First-principles data

orthorhombic MnFeO4 (Imma, orthorhombic) by HSE -> unit cell volume 253.9 Å³, number of formula units Z 4